Cs-Tl-In compound Cs₃TlIn₂ (space group C2/m)
functional: DFT-PBE
density ρ: 4.53 g/cm^3
formation energy with respect to competing phases: 18 meV atom⁻¹
energy of cohesion: 1.59 eV/atom